Compound & Symmetry & Method & Remark & Result \\
\hline
Hf2BiN & R3m & DFT (r2SCAN) & - & cell volume V (hexagonal axes, Z = 3) 209.7 Å³; volume per atom 17.47 Å³ \\
Sc3GaO & Pmmm & DFT (r2SCAN) & - & unit cell volume (Z = 1) 83.96 Å³ \\
Sr8Ba23RbO32 & P4/mmm, no. 123 & r²SCAN0 & - & unit-cell volume (Z = 1) 1288 Å³ \\
AlAg7 & I4/mmm, no. 139 & DFT (r2SCAN) & - & unit cell volume (16 atoms) 271.7 Å³ \\
GaFeBi2O6 & R3, no. 146 & r²SCAN+U & - & unit cell volume (hexagonal axes) 371.1 Å³; number of formula units Z 3 \\
Al2Ga2P3Sb & R3m, no. 160 & PET-MAD-S 1.6 (machine-learned potential) & - & unit-cell volume (hexagonal axes, 24 atoms) 537.9 Å³ \\
CuIn2AsTe2 & I-4m2 & DFT (r2SCAN) & - & unit-cell volume (Z = 2) 356.7 Å³; volume per atom 29.73 Å³ \\
Hg2Zn2S3Se & P3m1 & DFT (PBEsol) & - & unit-cell volume 183.9 Å³; number of atoms in the cell 8; volume per atom 22.99 Å³ \\
HfTi2N3 & C2/c & DFT (PBE) & - & volume of the unit cell 249.1 Å³; number of atoms in the cell 24; volume per atom 10.38 Å³ \\
Mn8CrZr3 & P1, no. 1 & DFT (r2SCAN) & - & cell volume V 194.0 Å³; number of atoms in the cell 12 \\
K3SbSe4 & R3c, no. 161 & DFT (PBE) & - & volume of the unit cell (hexagonal axes) 1641 Å³; number of formula units Z 6; volume per atom 34.19 Å³ \\
GaAl3Te4 & I422, no. 97 & PET-OMat-S (machine-learned potential) & - & volume of the conventional unit cell 461.0 Å³; number of formula units Z 2 \\
AuPd3Ca & Imma, no. 74 & DFT (r2SCAN) & - & cell volume V (20 atoms) 373.6 Å³ \\
ZnRu4Ti3 & R-3m, no. 166 & PET-MAD-S 1.6 (machine-learned potential) & - & unit cell volume (hexagonal axes, 24 atoms) 339.7 Å³ \\
AgGeVO5 & C2/c, no. 15 & PBE+U & - & cell volume V (32 atoms) 393.3 Å³ \\
Ru2V3TiSi4 & Amm2, no. 38 & DFT (PBEsol) & - & unit cell volume (Z = 2) 269.2 Å³; volume per atom 13.46 Å³ \\
Ta2Co4Si3Ge & Amm2, no. 38 & DFT (PBEsol) & - & cell volume V 253.2 Å³; number of formula units Z 2 \\
Sn4As3P & Pm-3m & DFT (PBE) & - & unit cell volume 190.9 Å³; number of atoms in the cell 8; volume per atom 23.86 Å³ \\
LaInSe2 & R-3m & DFT (r2SCAN) & - & unit cell volume (hexagonal axes) 382.9 Å³; number of formula units Z 3 \\
Ga2EuSe4 & Fddd, no. 70 & optB86b-vdW & - & unit cell volume (Z = 32) 5793 Å³ \\
Zn2CdMgTe4 & I-4m2, no. 119 & MACE-MPA-0 (machine-learned potential) & - & cell volume V (16 atoms) 418.4 Å³; volume per atom 26.15 Å³ \\
PuSrO4 & R-3m, no. 166 & MACE-MPA-0 (machine-learned potential) & - & volume of the unit cell (hexagonal axes, Z = 3) 251.0 Å³ \\
SnPbBr4 & C2/m, no. 12 & rev-vdW-DF2 & - & unit cell volume (12 atoms) 418.8 Å³; volume per atom 34.90 Å³ \\
GaGeP & P3m1, no. 156 & DFT-LDA & - & volume of the unit cell 122.6 Å³; number of formula units Z 2 \\
Ga3In2N3Sb2 & R3m, no. 160 & DFT (r2SCAN) & - & cell volume V (hexagonal axes, Z = 3) 560.8 Å³; volume per atom 18.69 Å³ \\
NaCl-type HfC & - & CHGNet 0.3.0 (machine-learned potential) & - & unit cell volume 100.6 Å³; number of atoms in the cell 8; volume per atom 12.57 Å³ \\
PbThBr6 & P-31c, no. 163 & MACE-MPA-0 (machine-learned potential) & - & unit cell volume 626.5 Å³; number of atoms in the cell 16; volume per atom 39.15 Å³ \\
Li2MgSiS4 & Pmn21 & r²SCAN+rVV10 & - & unit-cell volume (Z = 2) 318.2 Å³ \\
WLa6O12 & R-3, no. 148 & PET-OMAD-S (machine-learned potential) & - & unit-cell volume (hexagonal axes) 926.3 Å³; number of formula units Z 3 \\
FeRuF8 & C2/m & DFT (r2SCAN) & - & unit cell volume 622.0 Å³; number of atoms in the cell 40 \\
MgInAlTe4 & I-4 & PET-OMat-S (machine-learned potential) & - & volume of the unit cell 489.5 Å³; number of formula units Z 2; volume per atom 34.97 Å³ \\
Zr2O & Pnnm, no. 58 & MACE-MPA-0 (machine-learned potential) & doubtful: it relaxed to a cell whose proportions differ from the given one's by over 8% & cell volume (Z = 2) 98.82 Å³ \\